| formula | space group | method | result |
|---|---|---|---|
| ZrNb2MoGe4 | R-3m | PBEsol | conventional cell volume (hexagonal axes, Z = 3) 400.2 Å³; volume per atom 16.68 Å³ |
| TiRhCoAl | P4mm | PBE | cell volume (4 atoms) 53.55 Å³; volume per atom 13.39 Å³ |
| Ti3Nb3Au2 | R32 | PBEsol | cell volume V (hexagonal axes, Z = 3) 398.6 Å³ |
| TiNbRu2 | Pm-3m | r²SCAN | volume of the unit cell (16 atoms) 241.0 Å³; volume per atom 15.06 Å³ |
| Y2PtCuAl4 | Amm2 | PBEsol | unit cell volume 289.9 Å³; number of formula units Z 2; volume per atom 18.12 Å³ |
| WVSiN | Pmm2 | r2SCAN+D3(BJ)-ATM | cell volume 48.17 Å³; number of formula units Z 1; volume per atom 12.04 Å³ |
| Ag4Bi4Se7S | R3m | r2SCAN+D4 | cell volume (hexagonal axes) 1160 Å³; number of atoms in the cell 48 |
| KLiTa2O6 | R3 | r2SCAN50 | cell volume V (hexagonal axes, 30 atoms) 361.4 Å³ |